Simulation summary

Zr₈Cr₃Pt [C222, No. 21]
functional: optPBE-vdW
remark: another spin order may be lower
net magnetisation: 1.01 μB per formula unit

Gd₃AsS₂ [P3̄m1, No. 164]
functional: r2SCAN
total spin moment: 0.00 μB per formula unit